Simulation summary

MoCr8 (I4/mmm) by PET-OMat-S (machine-learned potential) -> frequency of the lowest Γ-point optical mode (negative values denote imaginary frequencies) 157.9 cm⁻¹
Cd2Mg2S3Se (Pmm2), external pressure of 3 GPa by PBEsol -> frequency of the lowest Γ-point optical mode (negative values denote imaginary frequencies) 39.42 cm⁻¹, orientationally averaged electronic relative permittivity εr,∞ 5.292, isotropically averaged refractive index n(λ → ∞) 2.300
Li3Cl2At (Imm2) by HISS -> frequency of the lowest Γ-point optical mode (negative values denote imaginary frequencies) 59.66 cm⁻¹
TaAg2In (F-43m) by PBEsol -> frequency of the lowest Γ-point optical mode (negative values denote imaginary frequencies) 103.6 cm⁻¹, electron mean free path at 300 K 5.729 nm
ZrSiC2 (P6_3mc) by PBEsol -> frequency of the lowest Γ-point optical mode (negative values denote imaginary frequencies) 41.89 cm⁻¹
scheelite-type YVO4 (I41/a), -2% biaxial strain in the (100) plane by PBEsol -> frequency of the lowest Γ-point optical mode (negative values denote imaginary frequencies) 149.3 cm⁻¹, orientationally averaged electronic relative permittivity εr,∞ 5.154, isotropically averaged refractive index n(λ → ∞) 2.270; vs expt.: unstrained YVO4 (tetragonal, I41/amd): refractive index 2.1 (single crystal, average index)
BaPdCuGa (R3m), (0001) plane strained biaxially by -1.5% by PET-OMAD-S (machine-learned potential) -> frequency of the lowest Γ-point optical mode (negative values denote imaginary frequencies) 50.34 cm⁻¹
NaAgCdGeSe4 (I-4), +1% [100] uniaxial strain by PBEsol -> frequency of the lowest Γ-point optical mode (negative values denote imaginary frequencies) 19.73 cm⁻¹